* YPd3Ga2 (P63/mmc): DFT (r2SCAN) spectral width of the hyperbolic regime 0.00 eV, ⟨ε_2^inter⟩ (800–2500 nm) 35
* indium antimony telluride (Immm): r2SCAN+rVV10 rigidity modulus 27 GPa, Young's modulus 69 GPa
* SrCaZnAsP (Cmc21): DFT (r2SCAN) P_sp 20.5 μC cm⁻², upper bound on the polarization switching barrier 41.4 meV/atom, upper limit on the depth of the polar energy well 41.4 meV/atom, upper limit on the intrinsic ferroelectric switching field E_sw 20.6 MV/cm, total-energy difference E(nonpolar reference) − E(polar) 41.4 meV/atom
* YSc2Al (P4/mmm), neutral Al-on-Sc antisite, 32-atom cell: DFT (PBEsol) density of electronic states g(E) within roughly 0.4 eV on either side of the Fermi level 1.137 states/eV per atom
* Co7H (R-3m), u: 6.8, double counting: fixed, kelvin: 600: PBEsol+DMFT at 600 K with U = 6.8 eV and a fixed double counting minimum of the magnetic-ion character at the VBM and at the CBM (DMFT, 0 if gapless or if the gap is set by a wide band) 0.00 %
* Li2NbO3 (C2/m), holes in the valence band: HSE06 with spin–orbit coupling maximum power factor per unit relaxation time (PF/τ) at 300 K 8.7 ×10¹⁰ W/(m K² s), maximum power factor per unit relaxation time (PF/τ) at 600 K 22 ×10¹⁰ W/(m K² s), maximum power factor per unit relaxation time (PF/τ) at 900 K 31 ×10¹⁰ W/(m K² s)
* K2SrCu2Cl6 (C2/m): r2SCAN+rVV10 atomic volume 27.4 Å3/atom
* Hf2NiPd (C2/m): DFT (r2SCAN) C46 -34.1 GPa
* V5Pd4Pt (P4/mmm): DFT (r2SCAN) total DOS at the Fermi energy calculated with SOC 1.00 per eV per atom
* CdInPSe (R3m): HSE06 with spin–orbit coupling relaxation-time-normalized electrical conductivity of the undoped crystal parallel to the a axis at 900 K 0.0016 ×10¹⁸ per Ω m s, σ_cc/τ at zero doping and T = 900 K 0.0014 ×10¹⁸ per Ω m s
* Ti3Fe (Immm): DFT (r2SCAN) (remark: metallic, and in good metals electrons carry most of the heat) B/G 1.82, compressional wave velocity 6.17 km/s, transverse acoustic velocity 3.47 km/s, Debye velocity 3.86 km/s, T_D 465 K, minimum lattice thermal conductivity κ_min 1.2 W/mK
* ScFeB2 (Pnma), (112) face: DFT (r2SCAN) specific surface energy 2.65 J/m^2
* arsenic monoselenide (Cmcm): DFT (r2SCAN) ratio of the two largest principal plasma energies (smaller/larger) 0.93, solar-weighted absorptance of a planar surface 17 %, luminous transmittance in daylight (10 nm film) 33 %, negative of the ratio of the real to the imaginary part of the permittivity at 633 nm 4.55, reflectivity at 633 nm 83 %, reflectance contrast between polarisations at 633 nm 34 points
* Co2(TeO3)Cl2 (P21/m): r2SCAN+U+rVV10 average Bader charge of Co 1.37 e, average Bader charge of Te 2.37 e, average Bader charge of Cl -0.68 e, average Bader charge of O -1.25 e
* α-Si3N4 (P31c), interstitial O, in the growth that favours it most: r2SCAN with HSE06 band edges energy of defect formation with the Fermi level at the gap centre 4.58 eV
* Ni3PtO6 (P21/c): r2SCAN+U DOS at E_F 0.31 per eV per atom
* Zr6NbRh2 (C2/m): DFT (r2SCAN) rigidity modulus 38.6 GPa, Young's modulus 104 GPa, ν 0.35, density ρ 7.81 g/cm^3, bulk modulus under hydrostatic loading 118 GPa, universal elastic anisotropy (A_U) 0.33
* VCo2Ga/c-BN (001) stack: DFT (r2SCAN) interface energy per unit area 4.68 J/m^2
* KMgCoH6 (P312): DFT (r2SCAN) B/G 1.94, compressional wave velocity 5.30 km/s, transverse acoustic velocity 2.93 km/s, Debye velocity 3.27 km/s, T_D 430 K, minimum lattice thermal conductivity κ_min 1.2 W/mK
* CaNi2Hg (Pmma): DFT (r2SCAN) atomic volume 17.6 Å3/atom
* Na3Sm2DySe6 (C2/m): r2SCAN+rVV10 (remark: 4f levels left out) hull distance 1 meV/atom, density ρ 5.41 g/cm^3
* ZrNbO4 (C2/c): r2SCAN+DMFT at 600 K minimum of the magnetic-ion character at the VBM and at the CBM (DMFT, 0 if gapless or if the gap is set by a wide band) 71 %
* PrPd2Ga (Pnma), (001) surface: DFT (r2SCAN) specific surface energy 1.24 J/m^2
* PdIn, film with its surfaces parallel to the (001) planes, about 10 Å thick, with Sn for the outermost In: HSE12s calculated energy gap 0.00 eV